Simulation summary

Task: estimate the DFT (r2SCAN) result for intermetallic La2Pt [Pnma].
Answer: volume of the unit cell 383.0 Å³ and number of formula units Z 4

Q: What does DFT (PBE) give for calcium ruthenium boride (CaRu4B4) [P42/n]?
A: The volume of the unit cell (Z = 2) is 224.6 Å³.

Task: estimate the rev-vdW-DF2 result for NaCl-type CdSe.
Answer: volume of the unit cell 185.5 Å³ and number of atoms in the cell 8

Task: estimate the hybrid DFT (HSE06) result for C15 TiCo2 [Fd-3m].
Answer: volume of the unit cell (Z = 8) 280.3 Å³

Q: What does DFT (r2SCAN) give for Cs2RbRhO6 [Fm-3m]?
A: The volume of the unit cell (Z = 4) is 766.3 Å³.

Q: What does hybrid DFT (HSE06) give for barium bismuth oxide (Ba4Bi2O) [I4mm]?
A: The volume of the unit cell is 526.5 Å³ and the number of formula units Z is 2.

Task: estimate the r²SCAN+rVV10 result for Ni4AlPSe4 [P3m1].
Answer: volume of the unit cell 350.4 Å³, number of formula units Z 2 and volume per atom 17.52 Å³

Q: What does r²SCAN+rVV10 give for Rh2Ge3Te3 [P1]?
A: The volume of the unit cell (Z = 4) is 720.0 Å³.

Q: What does DFT (PBEsol) give for Mg2Fe3Ge [R-3m]?
A: The volume of the unit cell (hexagonal axes, 18 atoms) is 249.2 Å³.

Task: estimate the DFT (r2SCAN) result for ordered In1.5Ga0.5O3 [Cm].
Answer: volume of the unit cell 263.8 Å³ and number of atoms in the cell 20

Task: estimate the AM05 result for Sc2Te2Se [Cc].
Answer: volume of the unit cell 553.6 Å³ and number of formula units Z 4

Task: estimate the r²SCAN+rVV10 result for α-LiGaO2.
Answer: volume of the unit cell (hexagonal axes, 12 atoms) 104.5 Å³ and volume per atom 8.710 Å³

Task: estimate the r²SCAN+rVV10 result for AgTe2Se [I4/mmm].
Answer: volume of the unit cell (Z = 2) 203.8 Å³

Task: estimate the DFT (r2SCAN) result for antifluorite K2Te.
Answer: volume of the unit cell 548.2 Å³ and number of formula units Z 4

Task: estimate the DFT (LDA) result for B2 ZnCu.
Answer: volume of the unit cell (2 atoms) 23.57 Å³

Task: estimate the r²SCAN+rVV10 result for Na8Li25F33 [P-3m1].
Answer: volume of the unit cell (Z = 1) 580.8 Å³

Task: estimate the PET-OMat-S+D3(BJ) (machine-learned potential) result for CsSiSe3 [P-1].
Answer: volume of the unit cell 316.8 Å³ and number of atoms in the cell 10

Q: What does BLYP give for aluminum oxide (Al2O3) [P63/mmc]?
A: The volume of the unit cell (10 atoms) is 96.28 Å³ and the volume per atom is 9.628 Å³.

Task: estimate the PET-OMat-S (machine-learned potential) result for ordered MgAl1.5In1.5 [C222].
Answer: volume of the unit cell (16 atoms) 340.5 Å³

Task: estimate the PBE+D3(BJ) result for ordered SnS0.6Se1.4 [Cm].
Answer: volume of the unit cell 742.4 Å³ and number of atoms in the cell 30

Q: What does r²SCAN+D3(BJ) give for UB2O6 [C2/c]?
A: The volume of the unit cell is 454.6 Å³, the number of formula units Z is 4 and the volume per atom is 12.63 Å³.

Q: What does SevenNet-l3i5 (machine-learned potential) give for Pb3SiC [Cm] (remark: doubtful: it relaxed to a cell whose proportions differ from the given one's by over 8%)?
A: The volume of the unit cell is 564.1 Å³ and the number of atoms in the cell is 20.

Q: What does DFT (r2SCAN) give for SrPt2Cd2 [P4/mmm]?
A: The volume of the unit cell (5 atoms) is 113.1 Å³ and the volume per atom is 22.62 Å³.

Q: What does DFT (PBE) give for CsAlF4 [I41/a]?
A: The volume of the unit cell is 511.9 Å³ and the number of formula units Z is 4.